First-principles data

Crystal & Symmetry & System & Method & Remark & Net moment of a free layer [μB per nm²] \\
\hline
HoOCl (holmium oxychloride) & P4/ncc & orbitals: Cl Ho O & r²SCAN+rVV10 & 4f moments left out & 0 \\